The (100) face of magnesium silicide Mg2Si (P4/nmm) (thickness t = 10.3 Å) was studied in r²SCAN, where its DOS near EF (about ±0.2 eV) equals 0.284 states/eV per atom. Ti2MoIr2CoAl2 (P-4m2) was studied in PBEsol, where its DOS near EF (about ±0.2 eV) equals 0.754 states/eV per atom, its near-EF spin polarization equals 0.81 %, its Voigt–Reuss–Hill shear modulus equals 91.28 GPa, its Hill-averaged Young's modulus equals 240.4 GPa, its c11 equals 352.1 GPa and its c12 equals 121.6 GPa. Within r2SCAN+rVV10, the scandium rhodium germanide ScRhGe (P-62m) (+0.8% uniaxial strain parallel to [11-20]) is found to have a DOS near EF (about ±0.2 eV) of 0.365 states/eV per atom, a strain energy of 0.653 meV per atom and a uniaxial stress (+ tensile, − compressive) of 1.598 GPa. Within PBEsol, HfMoN2 (Pnnm) is found to have a DOS near EF (about ±0.2 eV) of 0.416 states/eV per atom, a Voigt–Reuss–Hill shear modulus of 190.3 GPa, a Hill-averaged Young's modulus of 474.2 GPa, an isotropic Poisson ratio (VRH) of 0.246, a longitudinal sound velocity vl (polycrystalline) of 6.946 km s⁻¹ and a polycrystalline transverse sound velocity of 4.033 km s⁻¹. Within r²SCAN, ordered YP0.75Sb0.25 (Cmmm) is found to have a DOS near EF (about ±0.2 eV) of 0.087 states/eV per atom.